Task: estimate the r2SCAN meta-GGA result for Ca2CuGa2 [C2/m, No. 12].
Answer: real part of the dielectric function at 633 nm -7.3 and ε2 at 633 nm 16

Q: What does r2SCAN meta-GGA give for HfAuZn2 [Cmcm, No. 63]?
A: The real part of the dielectric function at 633 nm is -1.9 and the ε2 at 633 nm is 17.

Q: What does r2SCAN meta-GGA give for MgPd8Zn2 [C2/m, No. 12]?
A: The real part of the dielectric function at 633 nm is -8.6 and the ε2 at 633 nm is 21.

Task: estimate the r2SCAN meta-GGA result for ScZr2AlN [P4/mmm, No. 123].
Answer: real part of the dielectric function at 633 nm 14 and ε2 at 633 nm 16

Q: What does r2SCAN meta-GGA give for Ag8Ge [I4/mmm, No. 139]?
A: The real part of the dielectric function at 633 nm is -18 and the ε2 at 633 nm is 9.7.

Q: What does r2SCAN meta-GGA give for RhPtZn3Sn2 [P63/mmc]?
A: The real part of the dielectric function at 633 nm is -2.2 and the ε2 at 633 nm is 15.

Task: estimate the r2SCAN meta-GGA result for Ca2Au4Zn5 [Fmmm].
Answer: real part of the dielectric function at 633 nm -8.2 and ε2 at 633 nm 14

Q: What does r2SCAN meta-GGA give for Zr3Tc2Cu [P4/mmm, No. 123]?
A: The real part of the dielectric function at 633 nm is 9.8 and the ε2 at 633 nm is 19.

Task: estimate the r2SCAN+rVV10 result for Ba3Bi2O [Cmcm, No. 63].
Answer: real part of the dielectric function at 633 nm 4.9 and ε2 at 633 nm 2.4

Q: What does r2SCAN meta-GGA give for Pt2AuZn [P4/mmm, No. 123]?
A: The real part of the dielectric function at 633 nm is -4.1 and the ε2 at 633 nm is 17.

Q: What does r2SCAN meta-GGA give for ScTiIn2 [P4/mmm, No. 123]?
A: The real part of the dielectric function at 633 nm is 3.8 and the ε2 at 633 nm is 16.

Task: estimate the r2SCAN meta-GGA result for Ca2CuZn3 [Fmmm].
Answer: real part of the dielectric function at 633 nm -14 and ε2 at 633 nm 6.2

Q: What does r2SCAN meta-GGA give for ordered Hf0.5Zr0.5Ir2Zn [P4/mmm, No. 123]?
A: The real part of the dielectric function at 633 nm is -8.1 and the ε2 at 633 nm is 25.

Q: What does r2SCAN meta-GGA give for CuAg2Au [P4mm, No. 99]?
A: The real part of the dielectric function at 633 nm is -13 and the ε2 at 633 nm is 2.7.

Q: What does r2SCAN meta-GGA give for La3Ag2Zn2Si4 [Immm, No. 71]?
A: The real part of the dielectric function at 633 nm is 8.0 and the ε2 at 633 nm is 21.

Task: estimate the r2SCAN meta-GGA result for CoRuSi [P4/nmm, No. 129].
Answer: real part of the dielectric function at 633 nm 1.2 and ε2 at 633 nm 21

Q: What does r2SCAN meta-GGA give for CaPtP [I41md]?
A: The real part of the dielectric function at 633 nm is 4.7 and the ε2 at 633 nm is 16.

Q: What does r2SCAN meta-GGA give for LaNiPdSbAs [P4/nmm, No. 129]?
A: The real part of the dielectric function at 633 nm is 2.1 and the ε2 at 633 nm is 15.

Q: What does r2SCAN meta-GGA give for Y2ZnAl2 [P4/mbm, No. 127]?
A: The real part of the dielectric function at 633 nm is -0.38 and the ε2 at 633 nm is 19.

Q: What does r2SCAN meta-GGA give for CoAl2 [P-62m, No. 189]?
A: The real part of the dielectric function at 633 nm is 4.8 and the ε2 at 633 nm is 16.

Task: estimate the r2SCAN meta-GGA result for Ti3RhIr2Ga3 [P-62m, No. 189].
Answer: real part of the dielectric function at 633 nm 13 and ε2 at 633 nm 34

Task: estimate the r2SCAN meta-GGA result for V3Ru [Fm-3m].
Answer: real part of the dielectric function at 633 nm -3.8 and ε2 at 633 nm 35

Task: estimate the r2SCAN meta-GGA result for Ba2Pt5Si4 [C2/m, No. 12].
Answer: real part of the dielectric function at 633 nm 3.2 and ε2 at 633 nm 14

Q: What does r2SCAN meta-GGA give for La3MgN3 [P4/mmm, No. 123]?
A: The real part of the dielectric function at 633 nm is 4.2 and the ε2 at 633 nm is 5.6.